DFT results

formula; space group; method; result
LiAcOsH6; P-6m2, No. 187; DFT (r2SCAN); "dNN(Os–H) 1.69 angstrom; dNN(Li–H) 1.92 angstrom; dNN(Ac–H) 2.69 angstrom"
Ni2VTeSe2; P21/m, No. 11; r2SCAN+rVV10; "dNN(Ni–Se) 2.32 angstrom; dNN(Ni–Te) 2.48 angstrom; dNN(V–Se) 2.49 angstrom"
YZr3Zn8; P3m1, No. 156; DFT (r2SCAN); "distance between nearest zinc atoms 2.58 angstrom; dNN(Zr–Zn) 2.98 angstrom; dNN(Y–Zn) 3.09 angstrom"
BaSr2In; P4mm, No. 99; DFT (r2SCAN); "dNN(Sr–In) 3.48 angstrom; dNN(Ba–In) 3.67 angstrom; distance between nearest strontium atoms 4.15 angstrom"